First-principles data

CdZnSi2P4 (I-4) | DFT-r2SCAN | maximum polar-mode LO frequency ωLO 509 1/cm